DFT results

- (103) Na₃Sr₂SbO₆ surface (Fddd, orthorhombic): r2SCAN meta-GGA surface energy per unit area 0.7 J m⁻²
- NbRhGe (F-43m, cubic), substitutional P on the Ge site: HSE06 hybrid DFT (remark: further charges may be stable) (+1/0) level relative to the valence band maximum 1.34 eV, (+1/0) level's depth below the conduction band minimum 0.00 eV
- Cu₂NiO₂ (R-3m, rhombohedral): DFT (PBEsol) V/N 10 Å3/atom
- K₃Na₂SnP₃ (Cmce, orthorhombic), substitutional Mg on the Na site, on the 8d position, fractional coordinates 0.24, 0, 0: r2SCAN+rVV10 with HSE06 band edges (remark: further charges may be stable) unpaired-spin count for q = +1 0.00, unpaired-spin count for q = 0 1
- ordered ZrGe₀.₇₅Si₁.₂₅ (Amm2, orthorhombic): r2SCAN meta-GGA V/N 17 Å3/atom
- Hf₅Zn₃ (P4/mmm, tetragonal): r2SCAN+rVV10 crystal elongation from the Wulff construction 1, flatness of the Wulff polyhedron 1.11, area fraction of the dominant facet family in the Wulff shape 31 %, Wulff-averaged surface energy 2.20 J m⁻², formation energy E_f of 5 nm NPs 0.106 eV/atom, sphericity of the Wulff shape 0.97
- Hf4GeSn3 (P-43m), on the lattice of Pb4GeSn3: HSE06 hybrid DFT minimum optical phonon frequency ω_min at the Γ point (imaginary modes negative) 39.77 cm-1
- cubic BaZrO3 (Pm-3m): GW (G0W0 from r2SCAN) calculated smallest direct gap 5.47 eV, renormalisation factor Z at the valence-band maximum 0.76, quasiparticle weight at the conduction band minimum 0.82, calculated E_g^SOC 5.13 eV, calculated spin-orbit-corrected direct band-gap energy 5.41 eV [experiment: smallest direct gap = 5.3 eV (cubic perovskite, Γ-Γ), band gap = 5.33 eV (cubic perovskite)]
- AgZn₂InS₄ (I-42m, tetragonal), Zn antisite on the Ag site, Δμ at the growth limit of lowest defect ΔH_f: r2SCAN with HSE06 band edges defect formation energy at the valence band maximum (q = +1) -1.06 eV, defect formation energy at the valence band maximum (q = 0) 1.08 eV
- Zr₄NiP (P4/mcc, tetragonal): r2SCAN meta-GGA volumetric mass density 6.78 g cm⁻³, formation energy ΔE_cp relative to the most competing phases 84 meV/atom, cohesive energy per atom 5.83 eV/atom, DOS(E_F) 0.84 per eV per atom
- La₄Ir₂Sn (Cmcm, orthorhombic): r2SCAN meta-GGA real part of the dielectric constant at a wavelength of 633 nm 4.1, Im(ε) at 633 nm 16
- BaHg₂TcF₈ (P-1, triclinic): HSE06 hybrid DFT calculated smallest direct gap 4.13 eV
- Ba₃Rh₃In (Cmcm, orthorhombic): r2SCAN meta-GGA elastic constant C44 17.7 GPa, elastic constant C55 18.3 GPa, elastic constant C66 17.8 GPa
- tetragonal terbium(III) phosphate, substitutional S on the O site: r2SCAN with HSE06 band edges (remark: further charges may be stable) PL band width W(300 K) for electron capture by the +2 state 1.13 eV
- Li8PuO6 (R-3): r2SCAN+U enthalpy of formation -2.3 eV/atom
- Fr₃MnBr₅ (I4/mcm, tetragonal): HSE06 hybrid DFT calculated smallest direct gap 4.62 eV, calculated E_g^SOC 4.45 eV
- PbCdSnSe₃ (C2, monoclinic): HSE06 hybrid DFT calculated band gap 0.3 eV
- Pd₆GaSb (P4/mmm, tetragonal): r2SCAN meta-GGA shear modulus 56.4 GPa, Young modulus 152 GPa, Poisson's ratio ν 0.35, volumetric mass density 11.2 g cm⁻³, bulk modulus (K) 171 GPa, universal anisotropy factor A_U 0.41
- K₄La₃YS₈ (R-3m, rhombohedral): r2SCAN+rVV10 E_above_hull 8 meV/atom, cohesive energy per atom 5.03 eV/atom, volumetric mass density 3.42 g cm⁻³
- Ca2CdAs2 (Cmc21): r2SCAN+rVV10 and r2SCAN strongest IR peak position 193 cm-1, integrated intensity of the strongest infrared absorption band 371 km/mol, sum of IR intensities 1604 km/mol, max. polar LO freq. 254 cm-1
- HfMnGe (Pnma, orthorhombic): r2SCAN meta-GGA net spin moment 0.0 μB per atom
- Cu₃Al (Pnma, orthorhombic): r2SCAN meta-GGA product of resistivity and electron mean free path along the least favourable axis 10.4 ×10⁻¹⁶ Ω m²
- ScPd₆Ge (Amm2, orthorhombic): r2SCAN meta-GGA EFG V_zz (Sc) 1.32 ×10²¹ V/m², quadrupole asymmetry parameter for scandium 0.33, abs(C_Q) for Sc 7.00 MHz, max. NQR freq. (Sc) 1.48 MHz, EFG V_zz (Ge) 4.05 ×10²¹ V/m², quadrupole asymmetry parameter for germanium 0.58
- Nb₂P (Pmma, orthorhombic): r2SCAN meta-GGA enthalpy of formation -0.9 eV/atom